- kappa-Hf₉Mo₄Fe: DFT (r2SCAN) volume 19 Å³ per atom
- Cr₃Si/SiGe(110) interface: r²SCAN with HSE06 band edges electron barrier 0.44 eV, hole barrier 0.59 eV